DFT results

Task: estimate the DFT (r2SCAN) result for Ca4SnSb (space group P4/mmm) (remark: metallic, and in good metals electrons carry most of the heat).
Answer: Pugh ratio (K/G) 1.62, compressional wave velocity 4.50 km s⁻¹, shear sound velocity 2.62 km s⁻¹, average sound velocity 2.90 km s⁻¹, TD 265 K and minimum lattice thermal conductivity 0.51 W/m-K

Task: estimate the r2SCAN+U result for RbBa2VF8 (space group P2/m).
Answer: calculated direct gap Eg^dir 1.93 eV

Q: What does PBEsol+DMFT give for Ti2GaC (space group R3m)?
A: The largest long-lived d-shell local moment in the paramagnetic state is 0.059 Bohr magnetons, the maximum instantaneous local moment of a d shell is 1.562 Bohr magnetons and the effective mass enhancement is 1.101.

Q: What does DFT (r2SCAN) give for Ag8Ga2Al (space group C2/m)?
A: The minimum silver–gallium bond distance d_min is 2.78 angstrom, the minimum silver–aluminum bond distance d_min is 2.81 angstrom and the shortest Ag–Ag distance is 2.82 angstrom.

Q: What does DFT (r2SCAN) give for Hf2NiP (space group P21/m)?
A: The absorptive part of the interband relative permittivity at 3 eV is 13 and the absorptive part of the interband relative permittivity at 5 eV is 11.

Q: What does DFT (r2SCAN) give for Li2MgSi (space group P-43m)?
A: The bulk modulus K is 47 GPa.

Task: estimate the DFT (r2SCAN) result for TiMn4Al (space group F-43m).
Answer: net spin moment 0.0 μ_B/atom

Q: What does r2SCAN+U give for gillardite (Cu3Ni(OH)6Cl2) (at 300 K)?
A: The κ_lat is 7.6 W/m-K, the isotopically pure κph is 7.7 W/m-K, the polycrystalline lattice thermal conductivity (100 nm grain size) is 4.9 W/m-K, the lattice thermal diffusivity is 3.1 mm²/s and the ρc_v is 2.47 MJ/(m³ K).